DFT results

Crystal  Space group  Case  Theory  Remark  Result
tetragonal BaMgIr  P4/nmm, no. 129  -  r2SCAN meta-GGA  -  unscreened plasma energy of the conduction electrons 4.07 eV; lowest bare plasma energy over all polarisations 2.82 eV; first (lowest) plasmon energy 8.45 eV; α_s (opaque sample) 48 %; daylight transmittance of a 10 nm film 25 %; width of the hyperbolic frequency range 0.10 eV
tetragonal ZrV2Al2  P4/mbm, no. 127  on the lattice of ZrTi2Al2  GGA-PBEsol  -  electronic DOS in a window of about ±0.2 eV centered on the Fermi energy 0.998 states/eV per atom
SiO2  C2  -2.4% biaxial strain in the (010) plane  HSE06 hybrid DFT  -  lowest optical-branch frequency at the BZ center (negative for an imaginary mode) 39.56 cm⁻¹
tetragonal AgInGeO4  I-4, no. 82  -  r2SCAN meta-GGA  -  size of the O NMR quadrupolar coupling C_Q 5.13 MHz; position of the highest-frequency peak in the oxygen NQR spectrum 1.36 MHz
tetragonal TaRu2RhAl2  P4mm, no. 99  -  SOGGA  -  calculated bandgap energy 0.00 eV
CaS(100)/MoSe2(0001) interface  -  -  r²SCAN+rVV10 with HSE06 band edges  -  VBO (CaS − MoSe2) -0.105 eV; CBO (CaS − MoSe2) 1.89 eV
trigonal MgCrF6  P312, no. 149  -  r²SCAN+U  -  3d orbital population per Cr atom (occupied states) 3.6; VBM-referenced center of mass of the occupied Cr 3d partial DOS -3.31 eV; 2p orbital population per F atom (occupied states) 5.6; VBM-referenced center of mass of the occupied F 2p partial DOS -3.07 eV
monoclinic Ba2YF7  P2_1/c, no. 14  -  r2SCAN meta-GGA  -  rms atomic displacement of barium per Cartesian direction at 298 K 0.092 Å; rms atomic displacement of yttrium per Cartesian direction at 298 K 0.084 Å; rms atomic displacement of fluorine per Cartesian direction at 298 K 0.124 Å
half-Heusler ZrPdSn  -  electron carriers  HSE06+SOC  -  Seebeck coefficient at 600 K and a carrier concentration of 1e+18 cm⁻³ -552 uV/K; Seebeck coefficient at 600 K and a carrier concentration of 1e+19 cm⁻³ -418 uV/K; Seebeck coefficient at 600 K and a carrier concentration of 1e+20 cm⁻³ -227 uV/K; Seebeck coefficient at 600 K and a carrier concentration of 1e+21 cm⁻³ -76 uV/K
monoclinic Mg2Ag3Ga2  C2/m, no. 12  -  r2SCAN meta-GGA  -  size of the Ga NMR quadrupolar coupling C_Q 6.14 MHz; position of the highest-frequency peak in the gallium NQR spectrum 3.51 MHz
tetragonal Pt4AuZn  P4/mmm, no. 123  -  r2SCAN meta-GGA  -  Drude plasma frequency 6.64 eV; r.m.s. Fermi speed 6.68 ×10⁵ m/s; ρλ 8.10 ×10⁻¹⁶ Ω m²; minimum plasma frequency 5.15 eV; largest principal plasma frequency 7.27 eV; best-axis ρλ 6.73 ×10⁻¹⁶ Ω m²
La3As5O12  I-43m  -  r2SCAN meta-GGA  has imaginary modes  high-frequency relative permittivity 4.15; real part of the refractive index 2.04; n_max − n_min 0.000; electronic zero-frequency reflectivity R(0) 0.117; α_e 40.0 Å³ per formula unit; maximum polar-mode LO frequency ω_LO 762 cm⁻¹